PBEsol predicts that ordered In₀.₅Ga₀.₅P (space group P4/mmm, #123) has a unit cell volume of 74.39 Å³ and a number of atoms in the cell of 4.

HSE06 gives C₄Nb₇Mo (space group P3m1, #156) a unit cell volume (Z = 1) of 164.0 Å³.

PBE gives CrMnAlSb (space group P2₁, #4) a unit cell volume of 122.4 Å³, a number of formula units Z of 2 and a volume per atom of 15.30 Å³.

r²SCAN predicts that Ti₂SiN₄ (space group P4̄m2, #115) has a unit cell volume (7 atoms) of 70.07 Å³ and a volume per atom of 10.01 Å³.